Calculated properties

NaPZn (P4/nmm) by hybrid DFT (HSE06) => valence-band DOS effective mass md* from HSE06 1.37 m_0, m*_DOS,e (HSE06) 0.47 m_0, Nv*K* for holes (HSE06) 4.9, hole mass mh along the lowest-mass direction with the HSE06 hybrid functional 0.34 m_0, HSE06-calculated hole mass mh along the highest-mass direction 2.58 m_0, minimum vertical separation between the two highest valence bands near the VBM (HSE06) 0.03 eV
hafnium molybdate (P3̄m1) by HSE06 with spin-orbit coupling where it matters, at 300 K => valence-band DOS effective mass md* from HSE06 13.10 m_0